Computed values

ordered AlSb0.125As0.875 (F-43m), Cr-for-Al substitution, Wyckoff position 16e (0.13, 0.13, 0.13), at the chemical potential limit most favorable to the defect
functional: r²SCAN with HSE06 band edges
E_form at the VBM (q = +1): 1.02 eV
E_form at the VBM (q = 0): 1.44 eV
E_form at the VBM (q = -1): 2.66 eV
E_form at the VBM (q = -2): 4.60 eV

Ag3Cu3P2S8 (P1), interstitial Ag, in the growth that favours it most
functional: r²SCAN with HSE06 band edges
remark: further charges may be stable
E_form at the VBM (q = +1): 0.31 eV
E_form at the VBM (q = 0): 2.25 eV
E_form at the VBM (q = -1): 4.08 eV

In4O9Sc2 (P-3c1), Zr-for-Sc substitution, under the most favorable growth conditions for the defect
functional: r²SCAN with HSE06 band edges
remark: further charges may be stable
E_form at the VBM (q = +1): -3.04 eV
E_form at the VBM (q = 0): 0.95 eV

CdMg2S2Se (Cmc2_1), Cd vacancy, under the most favorable growth conditions for the defect
functional: r²SCAN+rVV10 with HSE06 band edges
E_form at the VBM (q = +4): 1.53 eV
E_form at the VBM (q = +3): 0.88 eV
E_form at the VBM (q = +2): 0.66 eV
E_form at the VBM (q = +1): 2.20 eV
E_form at the VBM (q = 0): 2.87 eV
E_form at the VBM (q = -1): 4.09 eV